DFT results

[r2SCAN] Ti3CoRh2 intermetallic in No. 123: G = 50.6 GPa, E-modulus = 139 GPa, Poisson's ratio = 0.38, mass density = 7.90 g/cm3, bulk modulus under hydrostatic loading = 190 GPa, universal anisotropy factor AU = 1.4
[r2SCAN] Ni2AuSe3 in P-3m1: compression modulus = 78 GPa
[r2SCAN] Zr5Ir2In4 intermetallic in No. 55: average volume per atom = 20.7 Å³ per atom
[r2SCAN] Ti7CrGa8 intermetallic in No. 139: mass density = 6.36 g/cm3, energy above the lowest-energy combination of other phases = 41 meV/atom, atomization energy per atom = 4.13 eV per atom, total density of states (TDOS) at EF = 0.72 per eV per atom
[r2SCAN+rVV10] C14H22I2N2O4PtS2 in No. 2: S quadrupolar coupling constant CQ (absolute value) = 33.5 MHz, highest NQR transition frequency for S = 17.2 MHz, EFG tensor eigenvalue Vzz for I = 61.8 ×10²¹ V/m², EFG asymmetry parameter η at the I site = 0.11, I quadrupolar coupling constant CQ (absolute value) = 1029 MHz, highest NQR transition frequency for I = 308 MHz
[HSEsol] Rb2K4SbBi in P-6m2: computed maximum bandgap in the neighbourhood of the Fermi energy = 0.523 eV, computed HOMO-LUMO energy gap ΔEHL = 0.523 eV
[HSE06] Cs2CoSeSF in No. 8, [11-20] axis strained uniaxially by +1%: computed electronic band gap = 1.95 eV
[PBEsol] B2PAs in No. 115, external pressure of 12 GPa (remark: doubtful): one-third of the trace of the high-frequency dielectric tensor = 9.619, isotropically averaged refractive index n(λ → ∞) = 3.101
[CHGNet 0.3.0 (machine-learned potential)] tetragonal PtS, [100] axis strained uniaxially by -0.5% (remark: without LO-TO splitting): highest phonon wavenumber at q = 0 (without LO–TO splitting) = 191 1/cm
[r2SCAN+rVV10] Rb2Au2SeS in No. 38: S 3p PDOS per atom integrated over occupied states = 4.9, occupied S 3p band centre relative to the VBM = -2.65 eV
[r2SCAN+rVV10] VPS4(001) surface in No. 12, terminated by 2 S over S: magnetization integrated within the sphere around each topmost V atom = 1.64 μB
[r2SCAN] HfRhGa2 intermetallic in No. 63: reflectance dip wavelength = 510 nm, dip reflectance = 44 %
[r2SCAN] glaserite-type K3NaMo2O8 in No. 164: basal-plane hole effective mass = 4.3 m0, m*h,∥c = 16 m0
[r2SCAN+rVV10] C17H15NO4 in No. 1: stiffness coefficient c44 = 5.5 GPa, stiffness coefficient c55 = 8.3 GPa, stiffness coefficient c66 = 6.1 GPa, stiffness coefficient c14 = -1.2 GPa, stiffness coefficient c15 = -2.3 GPa, stiffness coefficient c16 = -3.2 GPa
[PBEsol] MgB2S4 in I4/m: average volume per atom = 16.8 Å³ per atom
[PBEsol] Sc4PtAu2Zn in R-3m, (11-20) surface, 7.0 Å film: DOS within ~0.2 eV of EF = 0.904 states/eV per atom